Rh$_4$Zn$_3$As [I4/mmm] / GGA-PBEsol / unit cell volume: 212.2 Å³ / number of formula units Z: 2
MoTaC2 [R3m] / PET-MAD-S 1.6 (machine-learned potential) / unit cell volume (hexagonal axes, 12 atoms): 160.4 Å³
beta1-Cu$_3$Al [Fm$\bar{3}$m] / EAM (force field) / unit cell volume: 180.1 Å³ / number of atoms in the cell: 16 / volume per atom: 11.26 Å³
zabuyelite (Li2CO3) [C2/c] / GGA-PBE / unit cell volume: 242.9 Å³ / number of atoms in the cell: 24
K$_2$Zr(NH$_2$)$_6$ [R$\bar{3}$c] / r²SCAN / unit cell volume (hexagonal axes, 126 atoms): 1196 Å³
BaSrZnGa [R3m] / r2SCAN+rVV10 / unit cell volume (hexagonal axes, Z = 3): 433.4 Å³
Mg$_2$ZrHfN$_4$ [P2/m] / GGA-PBEsol / unit cell volume (8 atoms): 89.63 Å³
Mg2PbO4 [Fd-3m] / r²SCAN / unit cell volume (56 atoms): 667.0 Å³
InAl$_3$P$_4$ [P$\bar{4}$3m] / BLYP / unit cell volume (8 atoms): 183.4 Å³
Pd$_2$NiGe$_4$ [R$\bar{3}$m] / GGA-PBEsol / unit cell volume (hexagonal axes, Z = 3): 340.0 Å³ / volume per atom: 16.19 Å³
PbLaO$_2$Br [Cmcm] / r²SCAN / unit cell volume: 430.6 Å³ / number of atoms in the cell: 20
Bi3O4Cl [C2/c] / r2SCAN+rVV10 / unit cell volume: 592.3 Å³ / number of formula units Z: 4 / volume per atom: 18.51 Å³
MgZnSnSe$_4$ [I$\bar{4}$] / PET-MAD-S 1.6 (machine-learned potential) / unit cell volume (14 atoms): 381.3 Å³ / volume per atom: 27.24 Å³
Ni$_3$Au$_3$InSn [Pmm2] / PET-OMat-S (machine-learned potential) / unit cell volume: 140.3 Å³ / number of formula units Z: 1
SrMgIn$_2$ [Fm$\bar{3}$m] / MACE-MPA-0 (machine-learned potential) / unit cell volume (Z = 4): 447.9 Å³
Ni$_2$InSn$_3$ [P4$_2$/mcm] / GGA-PBEsol / unit cell volume: 234.5 Å³ / number of formula units Z: 2
InSc$_2$N$_3$ [P$\bar{3}$m1] / GGA-PBEsol / unit cell volume: 69.68 Å³ / number of formula units Z: 1
CdZn2S2Te [P3m1] / HSE / unit cell volume: 148.5 Å³ / number of atoms in the cell: 6
W$_5$Mo$_7$ [P2/m] / r²SCAN / unit cell volume (Z = 1): 188.9 Å³
SrHgO$_2$ [R$\bar{3}$m] / MACE-MPA-0 (machine-learned potential) / unit cell volume (hexagonal axes, Z = 3): 254.8 Å³ / volume per atom: 21.23 Å³
V$_2$Ir$_5$Mn [Amm2] / r²SCAN (remark: doubtful) / unit cell volume (16 atoms): 220.3 Å³ / volume per atom: 13.77 Å³
D022-TiGa$_3$ [I4/mmm] / PET-OMAD-S (machine-learned potential) / unit cell volume: 121.7 Å³ / number of formula units Z: 2
Sr$_3$Zr$_2$RuO$_9$ [P$\bar{3}$m1] / r²SCAN / unit cell volume (15 atoms): 202.1 Å³
Ni$_5$O$_4$(AsO$_4$)$_2$ [C2/m] / r²SCAN / unit cell volume (38 atoms): 400.1 Å³